| Formula | Symmetry | Case | Functional | Remark | Defect formation energy at mid-gap [eV] |
|---|---|---|---|---|---|
| roquesite (copper indium sulfide) | - | Cu vacancy defect (VCu), Δμ at the growth limit of lowest defect ΔHf | r2SCAN with HSE06 band edges | - | 0.26 |
| ordered In₀.₂₅Al₀.₇₅As | P4̄3m, No. 215 | Si atom occupying an Al lattice site (SiAl), Δμ at the growth limit of lowest defect ΔHf | r2SCAN with HSE06 band edges | further charges may be stable | 0.52 |
| cubic ceria | - | interstitial Mo (Moᵢ), Δμ at the growth limit of lowest defect ΔHf | r2SCAN with HSE06 band edges | further charges may be stable | -0.85 |
| tetragonal lanthanum oxyfluoride | - | native La interstitial (Laᵢ), Δμ at the growth limit of lowest defect ΔHf | r2SCAN with HSE06 band edges | further charges may be stable | 1.86 |
| monocalcium aluminate | P2₁/m, No. 11 | F atom occupying an O lattice site (FO), crystallographic site 2e at (0.04, 0.25, 0.7), synthesis conditions most favoring the defect | r2SCAN with HSE06 band edges | - | 0.18 |
| Cu₂SiSeS₂ | Imm2, No. 44 | vanadium atom occupying a Cu lattice site, Δμ at the growth limit of lowest defect ΔHf | r2SCAN with HSE06 band edges | further charges may be stable | 2.02 |